Calculated properties

amorphous C94Si6 at 2.103 g/cm³ by r2SCAN+rVV10 (remark: a learned potential made the glass) => pressure -3.8 GPa
silicon-carbon-nitrogen-hydrogen glass (8 at.% Si, 63 at.% C, 7 at.% N and 22 at.% H, 1.987 g/cm3) by r2SCAN+rVV10 (remark: a learned potential made the glass) => pressure 0.6 GPa
amorphous Si63N37 at 2.482 g/cm³ by r2SCAN+rVV10 (remark: a learned potential made the glass) => pressure -3.9 GPa
amorphous Si64B36 at 2.424 g/cm³ by r2SCAN+rVV10 (remark: a learned potential made the glass) => pressure 0.2 GPa
silicon-boron-carbon-hydrogen glass (35 at.% Si, 11 at.% B, 46 at.% C and 8 at.% H, 2.698 g/cm3) by r2SCAN+rVV10 (remark: a learned potential made the glass) => pressure -4.0 GPa